At the r2SCAN+rVV10 level, hafnium(II) oxide (HfO) (P6̄2m, no. 189) shows a unit-cell volume (Z = 3) of 73.99 Å³.

At the DFT-HSE06 level, Co3InN (Pm-3m) (remark: doubtful) shows a unit-cell volume (Z = 1) of 55.38 Å³.

At the MACE-MPA-0 (machine-learned potential) level, TaNbFe₂Co₂Ga₂ (P4̄m2, no. 115) shows a unit-cell volume (8 atoms) of 104.6 Å³.

According to r2SCAN+U+rVV10, Mn₇Sb₁₀O₁₈Br₈ (P1̄, no. 2) has a unit-cell volume (43 atoms) of 831.6 Å³.

At the DFT-PBEsol level, LuCuSn (P63mc) shows a unit-cell volume (6 atoms) of 119.1 Å³.

At the r2SCAN0 level, C15 ZrCr2 (Fd-3m) shows a unit-cell volume (Z = 8) of 450.2 Å³.

At the PET-OMAD-S (machine-learned potential) level, ZnIn₃AsS₄ (P1, no. 1) shows a unit-cell volume of 225.3 Å³ and a number of formula units Z of 1.

At the DFT-r2SCAN level, La₂Zn₃Ga₂ (C2/m, no. 12) shows a unit-cell volume of 301.2 Å³, a number of formula units Z of 2 and a volume per atom of 21.52 Å³.